Calculated properties

Cs2MgCd2Te4 [C2/m] by r2SCAN+rVV10 => average electron effective mass 0.55 m_e
Cs2H2SSe [P-1, no. 2] by r2SCAN meta-GGA => average electron effective mass 0.40 m_e